First-principles data

Formula, Symmetry, Case, Theory, Wavenumber below which modes carry 50% of the heat in a polycrystal with 100 nm grains [cm^-1], Wavenumber below which modes carry 90% of the heat in a polycrystal with 100 nm grains [cm^-1]
Zn3Te2Se, Cc, at 300 K, r2SCAN+rVV10, 51, 99